Simulation summary

Within r2SCAN+rVV10 shifted to the HSE06 gap, Se2F in P1 is found to have a refractive index in the long-wavelength limit of 2.69, an electronic dielectric constant of 7.26, a n(589 nm) of 3.43, a long-wavelength birefringence of 0.971, a refractive-index anisotropy at 589 nm of 2.289 and a lowest photon energy with direct absorption coefficient α_dir ≥ 1 μm⁻¹ of 1.88 eV.
Within r2SCAN shifted to the HSE06 gap, ordered MgIn0.5Al0.5F4 in C2/m is found to have a refractive index in the long-wavelength limit of 1.56, an electronic dielectric constant of 2.42, a n(589 nm) of 1.59, a long-wavelength birefringence of 0.067, a refractive-index anisotropy at 589 nm of 0.087 and a Vd of 24.
RbLiNpCl5 in C2/c was studied in r2SCAN+rVV10 shifted to the HSE06 gap, where its refractive index in the long-wavelength limit equals 1.63, its electronic dielectric constant equals 2.66, its n(589 nm) equals 1.65, its long-wavelength birefringence equals 0.031, its refractive-index anisotropy at 589 nm equals 0.035 and its Vd equals 42.
Pb2MgCl6 in P42/mnm was studied in r2SCAN+rVV10 shifted to the HSE06 gap, where its refractive index in the long-wavelength limit equals 1.93, its electronic dielectric constant equals 3.72, its n(589 nm) equals 1.99, its long-wavelength birefringence equals 0.049, its refractive-index anisotropy at 589 nm equals 0.052 and its Vd equals 23.